Simulation summary

Calculations on monoclinic CaIn2Sn6 [C2/m] with r2SCAN yield a reflectance (450 nm) of 79 %, a reflectance (550 nm) of 80 %, a reflectance (633 nm) of 80 % and a reflectance (650 nm) of 80 %.

With r2SCAN, we obtain for Ti5Zn4Ga [P4/mmm] a reflectance (450 nm) of 49 %, a reflectance (550 nm) of 50 %, a reflectance (633 nm) of 52 % and a reflectance (650 nm) of 52 %.